Computed values

tetragonal MgAu5Ga (space group No. 123) by HSE06 → calculated band gap 0.0 eV
monoclinic Cu2CdSnS2Se2 (space group No. 5), under biaxial strain of +0.75% in the (001) plane by r2SCAN (remark: doubtful: the gap is so narrow that the bands may be crossed or inverted) → calculated band gap 0.1 eV
monoclinic ordered AgIn0.5Ga0.5SeTe (space group No. 5), under biaxial strain of +2% in the (001) plane by HSE06 → calculated band gap 1.0 eV
trigonal Ga3BSe6 (space group No. 157) by HSE06 → calculated band gap 1.1 eV